Computed values

YAlSc₄N₆ (Cm, monoclinic)
functional: r2SCAN
unit cell volume: 275.8 Å³
number of atoms in the cell: 24
volume per atom: 11.49 Å³

Sr2Cu2I (P-6m2)
functional: r2SCAN
unit cell volume: 146.0 Å³
number of formula units Z: 1
volume per atom: 29.19 Å³

ZnIn₂SnSb₄ (I4̄2m, tetragonal)
functional: LDA
volume of the unit cell: 510.2 Å³
number of atoms in the cell: 16
volume per atom: 31.89 Å³

La₄GdS₄Cl (C2/m, monoclinic)
functional: r2SCAN
cell volume: 493.8 Å³
number of formula units Z: 2
volume per atom: 24.69 Å³

Nb3WNi4Si4 (Pm)
functional: LDA
volume of the conventional unit cell (12 atoms): 153.5 Å³
volume per atom: 12.79 Å³

SnSi₅C₄Ge₂ (P3m1, trigonal)
functional: PBE
volume of the conventional unit cell: 175.8 Å³
number of formula units Z: 1

MnPdBi (F4̄3m, cubic)
functional: r2SCAN
unit cell volume: 258.2 Å³
number of formula units Z: 4
volume per atom: 21.52 Å³

La₂PI₂ (P3̄m1, trigonal)
functional: r2SCAN+D4
volume of the unit cell: 179.1 Å³
number of atoms in the cell: 5

ZrTa₂N (P4/nmm, tetragonal)
functional: r2SCAN
cell volume: 123.2 Å³
number of atoms in the cell: 8
volume per atom: 15.40 Å³

K₃Ag₂PbCl₉ (P3̄m1, trigonal)
functional: r2SCAN+rVV10
unit cell volume (15 atoms): 419.8 Å³

spinel CdGa₂O₄ (Fd3̄m, cubic)
functional: PBEsol
unit cell volume (Z = 8): 644.3 Å³

L10 CrPt
functional: r2SCAN
unit cell volume (2 atoms): 28.58 Å³

MgY2NiCd (Cmmm)
functional: optB86b-vdW
unit cell volume (Z = 4): 457.6 Å³

BiInSe₂ (C2, monoclinic)
functional: r2SCAN
unit-cell volume (32 atoms): 1051 Å³

Li₃In₂ (R3̄m, rhombohedral)
functional: PBEsol
unit cell volume (hexagonal axes, 15 atoms): 275.8 Å³
volume per atom: 18.39 Å³

Hf3NbAl12 (Im-3m)
functional: PBEsol
unit cell volume (32 atoms): 526.8 Å³

BaAg₂MoS₄ (I222, orthorhombic)
functional: r2SCAN
remark: not the ground state
volume of the unit cell: 390.9 Å³
number of atoms in the cell: 16
volume per atom: 24.43 Å³

VSn₂S₅Se (P3m1, trigonal)
functional: rev-vdW-DF2
conventional cell volume: 195.3 Å³
number of formula units Z: 1

SbGa₃N₂AsP (Cm, monoclinic)
functional: r2SCAN
unit cell volume: 280.5 Å³
number of atoms in the cell: 16

Si₂CGe (P4̄m2, tetragonal)
functional: LAK
unit cell volume (Z = 2): 124.2 Å³

D022 Pd₃Ta
functional: PBE
unit-cell volume: 124.4 Å³
number of atoms in the cell: 8

pyrite-type PdAs₂
functional: r2SCAN
unit-cell volume (Z = 4): 219.1 Å³

Cu₁₆Si₁₁O₂₄ (P4̄, tetragonal)
functional: r2SCAN
volume of the unit cell (Z = 1): 705.3 Å³

MgZr₃Ir₂NiIn₂ (Amm2, orthorhombic)
functional: SOGGA
cell volume V (18 atoms): 321.0 Å³

LaAl (Pm3̄m, cubic)
functional: LDA
unit cell volume (Z = 1): 51.52 Å³

AlOCl (Pca2₁, orthorhombic)
functional: rVV10
unit cell volume: 224.2 Å³
number of formula units Z: 4

tetragonal SmVO₄ (I4₁/amd, tetragonal)
functional: r2SCAN
unit cell volume: 337.4 Å³
number of formula units Z: 4
volume per atom: 14.06 Å³

Mg₂PH (R3̄m, rhombohedral)
functional: HSE06
unit cell volume (hexagonal axes): 173.1 Å³
number of formula units Z: 3

CoAu₂In₃ (P3m1, trigonal)
functional: PET-OMat-S (machine-learned potential)
remark: doubtful: it relaxed to a cell whose proportions differ from the given one's by over 8%
cell volume V: 125.8 Å³
number of formula units Z: 1

TaWVP₃ (Cm, monoclinic)
functional: PET-OMAD-S (machine-learned potential)
unit-cell volume (Z = 2): 170.9 Å³

CsCuHg₅As₄Se₁₂ (I4̄, tetragonal)
functional: r2SCAN+rVV10
cell volume V (46 atoms): 1288 Å³

MnP-type WP (Pnma, orthorhombic)
functional: LDA
unit cell volume (Z = 4): 112.9 Å³